Calculated properties

At the AMSET without the carriers' screening of phonons (r²SCAN's bands fitted to HSE06's, with spin-orbit coupling) level, Ag2GeMgTe4 (I-42m) (temperature: 300, bands: hse06, carriers: holes, doping: 19) shows a μp at 300 K from AMSET of 190 cm²/(V s), a μh (AMSET, 300 K, second-best axis) of 214 cm²/(V s), a relative contribution of polar optical phonons to hole scattering in the pure crystal at 300 K of 95 %, a 1/τ_POP (holes, pure crystal, 300 K) of 19.5 per ps, an AMSET-calculated mobility at 300 K for a hole concentration of 10¹⁹ cm⁻³ of 87 cm²/(V s) and an AMSET-predicted p-type electrical conductivity at a carrier density of 10¹⁹ cm⁻³ and T = 300 K of 139 S/cm.